First-principles data

DyAsSe in Pnma, temp. 600 K by DFT-r2SCAN -> median group velocity vg of the heat carriers in the direction of maximum thermal conductivity 1.6 km/s, median lifetime of heat-carrying phonons along the direction of highest thermal conductivity 4.3 ps